DFT results

| Compound | Space group | Case | Method | Remark | Result |
|---|---|---|---|---|---|
| pyrite-type ZnSe₂ | - | - | r2SCAN | - | bulk modulus 66 GPa |
| Rb2CrO4 | Pnma | - | r2SCAN | - | electron mass (along a) 5.3 m_e; electron mass (along c) 14 m_e; electron mass (along b) 21 m_e |
| Rb3PaSn2S6 | C2/m | - | r2SCAN+rVV10 shifted to the HSE06 gap | - | refractive index at 589 nm (perpendicular to the ab plane) 2.36; refractive index at 589 nm (along b) 2.79; refractive index at 589 nm (along a) 2.80 |
| monoclinic C₁₂H₈CoN₁₀ | C2/m, monoclinic | - | r2SCAN+rVV10 | - | mean Bader basin volume (Co) 8.2 Å³; mean Bader basin volume (C) 10.3 Å³; mean Bader basin volume (N) 15.8 Å³; mean Bader basin volume (H) 5.8 Å³ |
| monoclinic K₄Cu₄OCl₁₀ | C2/c, monoclinic | - | r2SCAN+U | - | electrons per atom (filled shells, K 3p) 6.0; band centre from the valence band top (filled shells, K 3p) -11.89 eV; electrons per atom (filled shells, Cu 3d) 9.3; band centre from the valence band top (filled shells, Cu 3d) -3.35 eV; electrons per atom (filled shells, O 2p) 5.1; band centre from the valence band top (filled shells, O 2p) -3.33 eV |
| orthorhombic SrAgPuS₃ | Cmcm, orthorhombic | - | r2SCAN | - | field gradient Vzz (Ag) 3.67 ×10²¹ V/m²; field gradient's asymmetry (Ag) 0.78; field gradient Vzz (Sr) -2.61 ×10²¹ V/m²; field gradient's asymmetry (Sr) 0.67; quadrupole coupling size (Sr) 19.2 MHz; highest NQR line (Sr) 3.08 MHz |
| orthorhombic Al₂GeO₅ | Pnnm, orthorhombic | n-type carriers | HSE06+SOC | - | highest power factor over relaxation time (900 K) 13 ×10¹⁰ W/(m K² s) |
| orthorhombic Cu₂MgO₃ | Pmmn, orthorhombic | - | r2SCAN | - | electron density of states mass 9.4 m_e; effective density of conduction states at 300 K 7.3e+20 per cm³; distance to the next conduction band of its spin 0.00 eV; hole mass 1.6 m_e; hole density of states mass 8.4 m_e; effective density of valence states at 300 K 6.2e+20 per cm³ |
| ZnAu2Sn | Pm | - | rMS-RPBEl | doubtful: it includes the strain energy of another functional's geometry | formation energy -0.14 eV per atom |
| triclinic Hg₄As₅P₃ | P1, triclinic | - | HSE06 | - | shear modulus (Hill average) 28.71 GPa; Young's modulus (Hill average) 73.25 GPa; highest zone-centre vibration of the computed cell 379.8 cm⁻¹; energy of mixing from HgP2 and HgAs2 in the Pna21 structure 23.69 meV/atom; Poisson's ratio (Hill average) 0.276; longitudinal speed of sound in a polycrystal 3.693 km/s |
| CsTl2CrCl6 | P21/c | - | r2SCAN+U+rVV10 | - | mean Bader charge (Cs) 0.88 e; mean Bader charge (Tl) 0.74 e; mean Bader charge (Cr) 1.67 e; mean Bader charge (Cl) -0.67 e |
| monoclinic Ag₃ZrF₇ | Cm, monoclinic | - | r2SCAN | - | volume 14.5 Å³ per atom |
| stibnite Sb2S3 | Pnma | - | r2SCAN+rVV10 | - | shear modulus 17 GPa; Young's modulus 42 GPa |
| monoclinic Na₃Sc₂PuS₆ | C2/m, monoclinic | - | r2SCAN | - | field gradient Vzz (Sc) 0.29 ×10²¹ V/m²; field gradient's asymmetry (Sc) 0.32; quadrupole coupling size (Sc) 1.55 MHz; highest NQR line (Sc) 0.329 MHz |
| monoclinic CsPdCl₃ | C2/m, monoclinic | - | SevenNet-0 (machine-learned potential) | doubtful: it relaxed to a cell whose proportions differ from the given one's by over 8% | formation energy -1.19 eV per atom |
| TiNiPdAu | I-4m2 | - | r2SCAN | - | colour CIELAB (L*) 81; colour CIELAB (a*) 0.00; colour CIELAB (b*) -4; colour CIELAB (C*) 4 |
| triclinic C₁₀H₂₀MgO₁₂ | P1̄, triclinic | - | r2SCAN+rVV10 | - | distance to the next valence band 1.39 eV |
| monoclinic CuIn₃ | P2₁/m, monoclinic | - | r2SCAN | - | reflectance (450 nm) 86 %; reflectance (550 nm) 85 %; reflectance (633 nm) 84 %; reflectance (650 nm) 84 % |
| stibiocolumbite (NbSbO₄) | - | substitutional N impurity at the O site (N_{O}), Wyckoff position 4a (0.15, 0.83, 0.84) | HSE06 | - | transition level above valence band (0/-1) 0.78 eV; transition level below conduction band (0/-1) 2.95 eV |
| N3SO2F | Cc | C on N's site | the study of a defect (r2SCAN+rVV10, along one configuration coordinate) | - | width of the defect's emission band at half its height, at 300 K 0.70 eV; defect's Huang-Rhys factor 6.1 |
| orthorhombic CsHgAuSe₂ | Cmme, orthorhombic | - | r2SCAN+rVV10 | - | hole mass (along b) 0.43 m_e; hole mass (along c) 0.86 m_e; hole mass (along a) 0.94 m_e |
| Rh6Be5As | Cmmm | - | r2SCAN | - | permittivity at 633 nm (ε1) 1.5; permittivity at 633 nm (ε2) 14 |
| Mn3Pd2Au | P4/mmm | - | r2SCAN | - | resistivity times mean free path along worst axis 77.6 ×10⁻¹⁶ Ω m² |
| Zn4TeSe3 | P-43m | - | r2SCAN+rVV10 | - | shear modulus 28.3 GPa; Young's modulus 73.8 GPa; Poisson ratio 0.30; density 5.46 g/cm³; hydrostatic bulk modulus 63.1 GPa; universal anisotropy index 0.79 |
| cuprite Cu₂O | - | substitutional Sb impurity at the Cu site (Sb_{Cu}), 1 in every 16 substituted | PBEsol | doubtful | substitution energy 0.85 eV |
| monoclinic RbAgYF₅ | C2/c, monoclinic | - | r2SCAN shifted to the HSE06 gap | - | onset of direct absorption at 1 per μm 5.72 eV; calculated onset above band gap 0.87 eV; onset of direct absorption at 10 per μm 8.10 eV; direct absorption at 589 nm 0.00 per μm; efficiency of an ideal solar cell 0.5 μm thick by direct absorption 0.0 % |
| tetragonal In₃NAs₂ | I4̄m2, tetragonal | - | PBEsol | - | lowest optical phonon at the zone centre (negative if imaginary) 39.17 cm⁻¹ |
| rhombohedral Ta₄W | R3̄m, rhombohedral | - | HSE03 | - | density of states within about 0.2 eV of the Fermi level 0.910 states/eV per atom |
| monoclinic BaCaWO₃F₄ | Cc, monoclinic | - | PET-OMAD-S (machine-learned potential) | - | elastic Debye temperature 272.8 K |
| In2Ga2AlAs5 | I-4m2 | -0.8% biaxial strain in the (001) plane | HSE06 | - | lowest optical phonon at the zone centre (negative if imaginary) 50.02 cm⁻¹ |
| orthorhombic Ca₂NiCuSn₄ | Amm2, orthorhombic | - | r2SCAN | - | unscreened plasma energy of free electrons 4.42 eV; least unscreened plasma energy over polarisations 3.44 eV; lowest plasmon 13.07 eV; sunlight absorbed by an opaque piece 46 %; daylight through a 10 nm film 28 %; width of hyperbolic range 0.00 eV |
| orthorhombic LaYNiPd | Amm2, orthorhombic | - | r2SCAN | - | absorption of a small sphere in water (400 to 700 nm) 18 μm²/μm³; absorption of a small sphere in water (700 to 1350 nm) 6.6 μm²/μm³ |